First-principles data

tetragonal Li<sub>2</sub>K<sub>2</sub>SSe (No. 99)
functional: PET-OMat-S (machine-learned potential)
cell volume per atom: 23.5 Å^3/atom